Pb3Sc4O9 (No. 148) by DFT-HSE06 => cell volume (hexagonal axes, 48 atoms) 663.5 Å³, volume per atom 13.82 Å³
Zn4Bi2S (P4/mmm) by DFT-PBE => unit cell volume 177.3 Å³, number of atoms in the cell 7
GaSb by DFT-PBEsol => conventional cell volume (Z = 4) 228.2 Å³
ZrTiS4 (No. 74) by DFT-r2SCAN => unit cell volume 523.6 Å³, number of formula units Z 4
Co4PtFe (Pmm2) by EAM (force field) => unit cell volume (Z = 1) 70.04 Å³
Ta3MoC4 (No. 221) by TM => unit-cell volume 86.80 Å³, number of formula units Z 1
Hf4Ni4PbSi3 (P-43m) by SevenNet-0 (machine-learned potential) => cell volume (12 atoms) 206.2 Å³
WSn2ReS8 (P3m1) by PBE+D3(BJ) => volume of the conventional unit cell 234.5 Å³, number of formula units Z 1
LuAu2In (Fm-3m) by DFT-r2SCAN => cell volume 323.2 Å³, number of atoms in the cell 16
Mn7Ni4Al5 (No. 99) by DFT-r2SCAN => volume of the conventional unit cell 204.5 Å³, number of atoms in the cell 16
KBiHfTiO6 (No. 216) by DFT-r2SCAN => cell volume V 510.5 Å³, number of atoms in the cell 40, volume per atom 12.76 Å³
Y2SbTe (R-3m) by DFT-HSE06 => cell volume V (hexagonal axes, 12 atoms) 352.2 Å³